First-principles data

According to r²SCAN+rVV10, CoO2H (P6_3/mmc) has a net moment per formula unit of 0.00 μB. According to r²SCAN+rVV10, Eu2CuZnSn2 (P3m1) has a magnetic moment of 0.00 μB per formula unit. At the HSEsol level, Sn2SI2 (C2/m) shows a magnetic moment per formula unit of 0.00 μB. At the WC level, Ru5Ni3 (Im-3m) (remark: another spin order may be lower) shows a net moment of 0.66 μB/formula unit. At the r2SCAN meta-GGA level, Zn2OSe (I-42d) shows a magnetic moment of 0.00 μB per formula unit. At the HSE06 hybrid DFT level, BaSb2O6 (P-31m) shows a total spin moment per formula unit of 0.00 μB. At the r2SCAN meta-GGA level, Gd3Cu3Sb4 (I-43d) shows a total spin moment of 7.0 μB/formula unit. According to TM, Fe2Co2Al (R-3m) has a net moment of 7.92 μB/formula unit. At the r2SCAN meta-GGA level, EuPtSn (Pnma) shows a net magnetic moment of 0.00 μB per formula unit. At the r2SCAN meta-GGA level, MgTi3C (Pm-3m) shows a magnetic moment per formula unit of 0.00 μB. According to r²SCAN+rVV10, RbBaAg2Te4 (I4mm) has a magnetic moment of 0.00 μB/formula unit. According to r2SCAN meta-GGA, Co3BeGe2 (Amm2) has a total spin moment of 0.00 μB per formula unit. At the r2SCAN meta-GGA level, K2ZnCoO4 (Pc) shows a net magnetic moment of 0.00 μB per formula unit. At the r2SCAN meta-GGA level, Zr20Sb12N3Br (P-31m) shows a net moment m per formula unit of 0.00 μ_B. At the r2SCAN meta-GGA level, Sc2TcCo (Fm-3m) shows a magnetic moment of 0.00 μB/formula unit. According to r²SCAN+rVV10, Y3Co2Zn (P4/mmm) (remark: another spin order may be lower) has a total spin moment per formula unit of 1.10 μB. According to r2SCAN meta-GGA, Sr2Mo2O5 (Cmmm) has a magnetic moment per formula unit of 0.00 μB. At the r2SCAN meta-GGA level, LaMn2In2B (P4/mmm) (remark: another spin order may be lower) shows a total spin moment of 5.53 μB per formula unit. At the HSE06 hybrid DFT level, Ag2MnF6 (C2/m) shows a magnetic moment per formula unit of 3.00 μB. According to DFT (PBEsol), DyHO2 (P2_1/m) (remark: other calculations of this phase find no net moment) has a magnetic moment of 5.0 μB per formula unit. At the r2SCAN meta-GGA level, SrAl2S4 (C2/c) shows a magnetic moment per formula unit of 0.00 μB. According to DFT (PBEsol), LuNiF5 (C2/c) (remark: another spin order may be lower) has a total magnetic moment of 2.00 μB/formula unit. At the r2SCAN meta-GGA level, LaIrSn (P-62m) shows a total magnetic moment per formula unit of 0.00 μB. According to r2SCAN meta-GGA, Zr2TiRu3Sb3 (I-4m2) has a net magnetic moment of 0.00 μB/formula unit.